Calculated properties

Crystal  Space group  Case  Method  Remark  Result
AlY5  C2/m  -  r2SCAN  -  bulk modulus 45 GPa
CaLaZn  I4mm  +1.6% uniaxial strain along [100]  r²SCAN+rVV10  -  density of states within about 0.2 eV of the Fermi level 0.885 states/eV per atom; mean Fermi velocity 2.752 10⁵ m/s
Sn2La5Se2  Cmce  -  r²SCAN+rVV10  -  states at the Fermi level per eV per atom of its element (La 5d) 0.92; states at the Fermi level per eV per atom of its element (La 4f) 0.093; states at the Fermi level per eV per atom of its element (Sn 5s) 0.011; states at the Fermi level per eV per atom of its element (Sn 5p) 0.15; states at the Fermi level per eV per atom of its element (Se 4p) 0.053
ScFeMgO4  Imma  -  r²SCAN+U  -  net magnetic moment 0.00 μB/atom
WScB2  P2/c  -  r2SCAN  -  calculated band gap with spin-orbit coupling 0.00 eV
Fe3Sr2As2O2  I4/mmm  -  r2SCAN  -  formation energy -1.39 eV/atom
PbTiP2O8  C2/c  -  r2SCAN  -  depth of the self-trapped electron's level 1.85 eV; electron self-trapping energy 0.85 eV
double perovskite InBa2SbO6  -  -  r²SCANh  -  net magnetic moment 0.00 μB/atom
LaYFe2Ge4  Pm  -  r2SCAN  -  states at the Fermi level 0.39 per eV per atom
Ni5Fe4  P4/mmm  -  r2SCAN  -  bulk modulus 200 GPa
cubic scandium(III) oxide  Ia-3  magnesium at the scandium position complexed with magnesium at the scandium position  HSE06  the host may rearrange around Mg_Sc–Mg_Sc(+2); the host may rearrange around Mg_Sc(+1)  binding energy (positive if they attract) (Fermi level at the host's own trapped hole's level) 0.89 eV
HfFeCoSi2  I-4m2  -  r2SCAN  -  colour CIELAB (L*) 72; colour CIELAB (a*) 4; colour CIELAB (b*) 3; colour CIELAB (C*) 4
MgLaFe2Sb2  P-3m1  -  r2SCAN  doubtful  volume 21.7 Å³/atom
Zn9Pd3La  C2/m  -  r2SCAN  -  mean Bader basin volume (La) 21.5 Å³; mean Bader basin volume (Pd) 18.3 Å³; mean Bader basin volume (Zn) 14.8 Å³
PbBeGeO4  Cm  -  r²SCAN + spin-orbit coupling  -  valence spin splitting 21 meV; conduction spin splitting 280 meV; conduction spin splitting coefficient α 0.89 eV Å
ThLi2K2O4  C2/m  -  HSE06  -  calculated least direct gap 5.26 eV; calculated band gap with spin-orbit coupling 4.84 eV; calculated least direct gap with spin-orbit coupling 5.15 eV
HgAg3Ti4  I4/mmm  -  HSE06  -  formation energy 0.15 eV/atom
NiSe2 (nickel diselenide)  P-3m1  -  r²SCAN+rVV10  -  electrons per atom (filled shells, Ni 3d) 8.6; band centre from the Fermi level (filled shells, Ni 3d) -2.88 eV; electrons per atom (filled shells, Se 4p) 4.3; band centre from the Fermi level (filled shells, Se 4p) -3.83 eV
TeSe2  C2  -  r²SCAN + spin-orbit coupling  The undoped crystal's own electrons and holes change the coefficient by 10 μV/K or more up to 10¹⁹ per cm³ at 900 K, and the second set's often at heavier doping and lower temperature too. Those values hang on the gap, and on giving electrons and holes the same relaxation time. r2SCAN usually makes a gap too narrow. HSE06 gives these bands a gap of 1.05 eV  undoped Seebeck coefficient (best conducting, 600 K) -56 μV/K; undoped Seebeck coefficient (best conducting, 900 K) 57 μV/K; undoped Seebeck coefficient (second, 600 K) -104 μV/K; undoped Seebeck coefficient (second, 900 K) -19 μV/K; undoped Seebeck coefficient (third, 600 K) -104 μV/K; undoped Seebeck coefficient (third, 900 K) -1 μV/K
Zr3K2Cl9  C2/m  -  r²SCAN+rVV10  -  volume 26.5 Å³/atom
TlNbOBr4  C2  at 4 GPa  r²SCAN+rVV10  -  lowest optical phonon at the zone centre (negative if imaginary) 38.55 cm⁻¹
NbAlBr8  Cmcm  -  r²SCAN+rVV10 shifted to the HSE06 gap  -  calculated onset above band gap 0.21 eV; onset of direct absorption at 10 per μm 2.93 eV; direct absorption at 589 nm 0.00 per μm; efficiency of an ideal solar cell 0.5 μm thick by direct absorption 10.0 %
NiB4O7  Cmcm  (100) surface, ending in O over B  r²SCAN+U  -  moment within spheres of topmost atoms (Ni) 1.70 μB
ThCr2Si2-type Co2NpSi2  -  -  r2SCAN  -  density 9.27 g/cm³